Calculations on AsN<sub>2</sub>SnZr<sub>4</sub> [P-6m2, no. 187] with r²SCAN yield a bulk modulus of 160 GPa.

With DFT-LDA, we obtain for a neutral Zn vacancy (6-fold site) in Zn4SnGeO8 [C2/m] (28-atom cell) a net spin moment of the cell of 0.000 μB and a largest spin moment on one atom of 0.000 μB.

Calculations on FeGa<sub>2</sub>Zr<sub>6</sub> [P-62m, no. 189] with r²SCAN yield an electrons per atom (filled shells, Zr 4d) of 3.1, a band centre from the Fermi level (filled shells, Zr 4d) of -1.49 eV, an electrons per atom (filled shells, Fe 3d) of 6.9, a band centre from the Fermi level (filled shells, Fe 3d) of -2.01 eV, an electrons per atom (filled shells, Ga 4s) of 1.2 and a band centre from the Fermi level (filled shells, Ga 4s) of -6.35 eV.

Calculations on Na2Ba2(O2)3 [P21/c] with derived from HSE06, and from the study of self-trapping (r2SCAN, with the carrier's self-interaction removed), with any spin-orbit correction yield a calculated band gap, with any spin-orbit shift, less the depth of the self-trapped hole's level of 2.22 eV.

Calculations on electron carriers in rock salt germanium telluride with HSE06 + spin-orbit coupling yield a Seebeck coefficient at 300 K (doping 1e+18 per cm³) of -371 μV/K, a Seebeck coefficient at 300 K (doping 1e+19 per cm³) of -219 μV/K, a Seebeck coefficient at 300 K (doping 1e+20 per cm³) of -119 μV/K and a Seebeck coefficient at 300 K (doping 1e+21 per cm³) of -54 μV/K.

With r2SCAN+rVV10 with HSE06 band edges, we obtain for cubic Cr(111) on top of hexagonal CdS(0001)B, coincidence cell 2 (remark: this method failed a lab check: a barrier's change between two metals on one substrate) an electron barrier of 0.228 eV and a hole barrier of 1.96 eV.

Calculations on Ge8Te7Se [R3m] (at 300 K) with r2SCAN+rVV10 yield a frequency below which heat is carried (50%) of 45 cm-1 and a frequency below which heat is carried (90%) of 97 cm-1.

With r²SCAN, we obtain for CuPdSrZn<sub>2</sub> [Imm2, no. 44] a mean Bader basin volume (Sr) of 18.6 Å³, a mean Bader basin volume (Pd) of 24.2 Å³, a mean Bader basin volume (Cu) of 17.5 Å³ and a mean Bader basin volume (Zn) of 18.0 Å³.

Calculations on Rb3Sc8S12 [C2/m] with r2SCAN+rVV10 yield a bulk modulus of 68 GPa.

Calculations on BaCu<sub>2</sub>W [P-3m1, no. 164] with r²SCAN yield a density of 7.74 g/cm³, an energy above competing phases of 65 meV/atom, a cohesive energy of 4.41 eV/atom and a states at Fermi level of 0.49 per eV per atom.

With r2SCAN + spin-orbit coupling, we obtain for valence-band holes in distrontium cerate (Sr<sub>2</sub>CeO<sub>4</sub>) [Pbam, no. 55] a Seebeck coefficient at 600 K (doping 1e+18 per cm³) of 768 μV/K, a Seebeck coefficient at 600 K (doping 1e+19 per cm³) of 570 μV/K, a Seebeck coefficient at 600 K (doping 1e+20 per cm³) of 373 μV/K and a Seebeck coefficient at 600 K (doping 1e+21 per cm³) of 185 μV/K.

With DFT-LDA, we obtain for the (112) face of NbPdSi [Pnma, no. 62] a surface energy of 2.3 J/m2.

Calculations on Ge<sub>2</sub>RhRuY [I-4m2, no. 119] with r²SCAN yield a reflectance (450 nm) of 41 %, a reflectance (550 nm) of 46 %, a reflectance (633 nm) of 50 % and a reflectance (650 nm) of 49 %.

With r2SCAN+rVV10, we obtain for In<sub>2</sub>Se<sub>5</sub> [Cc, no. 9] a mean phonon frequency (In) of 116 cm-1 and a mean phonon frequency (Se) of 136 cm-1.

With r²SCAN, we obtain for Nb<sub>2</sub>Ru<sub>5</sub>Ta [Pbam, no. 55] an interband ε2 (0.5 eV) of 67, an interband ε2 (0.75 eV) of 52, an interband ε2 (1 eV) of 39, an interband ε2 (1.25 eV) of 28, an interband ε2 (1.5 eV) of 29 and an interband ε2 (2 eV) of 34.

With r²SCAN, we obtain for CuSSe [Pmn2<sub>1</sub>, no. 31] a reflectance (450 nm) of 30 %, a reflectance (550 nm) of 20 %, a reflectance (633 nm) of 21 % and a reflectance (650 nm) of 24 %.

With r²SCAN, we obtain for CaNi<sub>2</sub>Sb<sub>2</sub> [C2/m, no. 12] a colour CIELAB (L*) of 72, a colour CIELAB (a*) of 6, a colour CIELAB (b*) of 11 and a colour CIELAB (C*) of 13.

Calculations on AgLiS [F-43m, no. 216] with GGA-PBEsol yield a density of 4.751 g/cm³, a mean distance to the nearest neighbour of 2.555 Å, a lattice constant a of 5.899 Å and a mean distance from the S site to its 4 nearest neighbours of 2.555 Å.

Calculations on cubic BP(110) covered by orthorhombic W<sub>2</sub>C(010) with r2SCAN+rVV10 (remark: this method failed a lab check: work of separation) yield a work of separation of 3.79 J/m².

With r²SCAN, we obtain for CuN<sub>2</sub>Ti<sub>4</sub> [Cmcm, no. 63] a nearest neighbours (Ti–N) of 2.06 Å and a nearest neighbours (Ti–Cu) of 2.49 Å.

Calculations on valence-band holes in Ge<sub>2</sub>O<sub>7</sub>ScY [C2, no. 5] with HSE06 + spin-orbit coupling yield a Seebeck coefficient at 600 K (doping 1e+18 per cm³) of 749 μV/K, a Seebeck coefficient at 600 K (doping 1e+19 per cm³) of 551 μV/K, a Seebeck coefficient at 600 K (doping 1e+20 per cm³) of 354 μV/K and a Seebeck coefficient at 600 K (doping 1e+21 per cm³) of 170 μV/K.

With r²SCAN, we obtain for CaAl2La [Fm-3m] a density of states within about 0.2 eV of the Fermi level of 0.648 states/eV per atom, a mean Fermi velocity of 4.927 10⁵ m/s, a shear modulus (Hill average) of 30.12 GPa, a Young's modulus (Hill average) of 74.03 GPa, an elastic constant C11 of 63.33 GPa and an elastic constant C12 of 36.59 GPa.

Calculations on sodium hexafluoroaluminate (Na<sub>3</sub>AlF<sub>6</sub>) [I4/mmm, no. 139] with rSCAN (remark: doubtful: it includes the strain energy of another functional's geometry) yield an energy of formation of -3.2 eV/atom. Measurements on Na3AlF6 (cryolite, P21/c) find a formation enthalpy of -3318 kJ/mol, or -3.4389 eV/atom (298 K).

Calculations on Ga<sub>2</sub>InN<sub>6</sub>Sc<sub>3</sub> [Amm2, no. 38] with r²SCAN yield a lattice constant a of 4.490 Å, a lattice constant b of 4.508 Å, a lattice constant c of 13.15 Å, a density of 5.903 g/cm³ and a mean distance to the nearest neighbour of 2.131 Å.